Computed values

Rh3Ti on amorphous ZrO2 by r2SCAN (remark: a learned potential made the glass; this method failed a lab check: effective work function on HfO₂) → effective metal work function 4.520 eV
Ba5 Cu2 In1 (I4/mcm) by r2SCAN → V_zz at the Cu nucleus 2.89 ×10²¹ V/m², Cu quadrupolar asymmetry parameter η_Q 0.93, abs(C_Q) for Cu 15.4 MHz, frequency of the uppermost Cu NQR line 8.74 MHz, V_zz at the In nucleus -1.81 ×10²¹ V/m², In quadrupolar asymmetry parameter η_Q 0.00
C1 N2 Nb3 (P-62m) by PBEsol (remark: without LO-TO splitting) → highest phonon wavenumber at q = 0 (without LO–TO splitting) 626 cm⁻¹
Mg2HgZn3Se6 (P3m1), on the lattice of Mg2HgZn3S6 by GW (G₀W₀@r²SCAN) → calculated lowest direct bandgap 1.946 eV
BaGdCuTe3 (Cmcm) by r²SCAN+rVV10 → F_vib including zero-point energy at 50 K 17 meV/atom, F_vib including zero-point energy at 100 K 9 meV/atom, F_vib including zero-point energy at 200 K -22 meV/atom, F_vib including zero-point energy at 298 K -64 meV/atom, F_vib including zero-point energy at 600 K -239 meV/atom, F_vib including zero-point energy at 1000 K -531 meV/atom
Ba2 P3 Pt1 (P21/c) by r²SCAN+rVV10 → Ba 5d projected DOS at the Fermi level (states/eV per Ba atom) 0.31, Pt 5d projected DOS at the Fermi level (states/eV per Pt atom) 0.41, P 3p projected DOS at the Fermi level (states/eV per P atom) 0.44
Bi2 P1 Sr2 Y2 (I4/mmm) by r²SCAN+rVV10 → V_zz at the Bi nucleus -17.3 ×10²¹ V/m², Bi quadrupolar asymmetry parameter η_Q 0.00, abs(C_Q) for Bi 176 MHz, frequency of the uppermost Bi NQR line 29.4 MHz, V_zz at the P nucleus 3.58 ×10²¹ V/m², P quadrupolar asymmetry parameter η_Q 0.00
Al1 B3 N4 (P-4m2) by PET-OMat-S (machine-learned potential) → average lattice thermal conductivity at room temperature 196.8 W m⁻¹ K⁻¹, lattice thermal conductivity perpendicular to the c axis at room temperature 230.4 W m⁻¹ K⁻¹, κ_L along the c axis at room temperature 129.6 W m⁻¹ K⁻¹, average lattice thermal conductivity of the isotopically pure crystal at room temperature 219.7 W m⁻¹ K⁻¹